DFT results

* Pb2TiMnO6 (space group P4/mmm): LDA unit cell volume (Z = 1) 112.9 Å³, volume per atom 11.29 Å³
* SnSi3Ge4 (space group Fmm2, no. 42): GFN1-xTB (tight binding) unit cell volume 772.8 Å³, number of formula units Z 4
* ZrVAg (space group P4/nmm, no. 129): r2SCAN unit cell volume 108.5 Å³, number of formula units Z 2
* Tl2Cr2VSe6 (space group C2/m, no. 12): r2SCAN unit cell volume (Z = 2) 539.0 Å³
* ScIr6Cu (space group Fm-3m, no. 225): r2SCAN unit cell volume 461.1 Å³, number of formula units Z 4
* L10 NbIr: B3LYP unit cell volume 32.50 Å³, number of atoms in the cell 2
* LiTiNO (space group Pmmn, no. 59): SCAN+rVV10 (remark: doubtful: the cell isn't fully relaxed) unit cell volume (Z = 2) 71.90 Å³
* face-centered cubic aluminium: PW91 unit cell volume 66.25 Å³, number of atoms in the cell 4
* Zr3Ir3SiP2 (space group P-62m, no. 189): r2SCAN unit cell volume 140.0 Å³, number of formula units Z 1
* LuScAs2O8 (space group I-4m2): HSE06 unit cell volume 290.7 Å³, number of atoms in the cell 24
* Ta5Au (space group C2/m, no. 12): PET-MAD-S 1.6 (machine-learned potential) unit cell volume (12 atoms) 214.1 Å³
* ordered Ga1.5Al0.5O3 (space group Cm, no. 8): PBE unit cell volume (20 atoms) 214.3 Å³, volume per atom 10.71 Å³
* MgAl2Se4 (space group Pm): r2SCAN+rVV10 unit cell volume (Z = 1) 176.3 Å³
* ScPtGa4 (space group Cmcm, no. 63): r2SCAN unit cell volume 413.0 Å³, number of atoms in the cell 24
* rhombohedral Ba2BiSbO6: HSE06 unit cell volume (hexagonal axes, 30 atoms) 468.6 Å³
* ordered Sc0.8In0.2N (space group I4/mmm, no. 139): PBEsol unit cell volume (20 atoms) 229.9 Å³, volume per atom 11.49 Å³
* δ-Ni3Sb: PBEsol unit cell volume 99.37 Å³, number of formula units Z 2
* FeF3 (space group Im-3): r2SCAN unit cell volume 426.9 Å³, number of atoms in the cell 32
* Ta3Cu2Al4 (space group C2/m): PET-OMAD-S (machine-learned potential) unit cell volume 270.6 Å³, number of atoms in the cell 18
* Y3Bi4O8Cl5 (space group P4mm, no. 99): r2SCAN unit cell volume 355.0 Å³, number of formula units Z 1
* Ti6Ga2BC (space group Fm-3m): HSE06 unit cell volume 580.9 Å³, number of formula units Z 4, volume per atom 14.52 Å³
* SrHgBi (space group P-6m2, no. 187): r2SCAN unit cell volume 100.9 Å³, number of formula units Z 1, volume per atom 33.62 Å³
* MnNi3Ge2 (space group P63/mmc, no. 194): r2SCAN unit cell volume (12 atoms) 148.6 Å³
* HgIn2SnBr4 (space group C2/m, no. 12): r2SCAN+rVV10 unit cell volume 499.0 Å³, number of formula units Z 2
* ordered Mg0.5Zn0.5O (space group P3m1, no. 156): PET-OMAD-S (machine-learned potential) unit cell volume 94.93 Å³, number of atoms in the cell 8
* SbB2N3 (space group P63/mcm): LDA unit cell volume (12 atoms) 126.6 Å³
* GeSiCSn (space group Pmm2, no. 25): PBEsol unit cell volume 71.24 Å³, number of formula units Z 1, volume per atom 17.81 Å³
* Au5Ge2As3 (space group P-1, no. 2): r2SCAN+rVV10 unit cell volume (80 atoms) 1639 Å³, volume per atom 20.49 Å³
* Zr2PON (space group Pnma, no. 62): r2SCAN+rVV10 unit cell volume (40 atoms) 575.2 Å³, volume per atom 14.38 Å³
* Ti2S (space group P63/mmc, no. 194): TM unit cell volume 94.95 Å³, number of formula units Z 2, volume per atom 15.82 Å³
* CdZn3STe3 (space group R3m): PET-MAD-S 1.6 (machine-learned potential) unit cell volume (hexagonal axes) 662.5 Å³, number of formula units Z 3
* D022 vanadium trialuminide: HSEsol unit cell volume (Z = 2) 113.0 Å³